When orthorhombic magnesium tungsten phosphide (Mg3WP4) [Pca21] is calculated with r²SCAN+rVV10, the unit cell volume (Z = 4) is 556.2 Å³.

When triclinic C20H18I4N4O2 [P-1] is calculated with r²SCAN+rVV10, the cell volume is 618.7 Å³ and the number of atoms in the cell is 48.

When Ca7V3N9 [P21] is calculated with r2SCAN, the unit cell volume is 542.6 Å³, the number of atoms in the cell is 38 and the volume per atom is 14.28 Å³.

We ran PET-MAD-S 1.6 (machine-learned potential) on tetragonal BAl2PAs2 [I-4m2] and found that its volume of the conventional unit cell is 228.0 Å³, its number of formula units Z is 2 and its volume per atom is 19.00 Å³.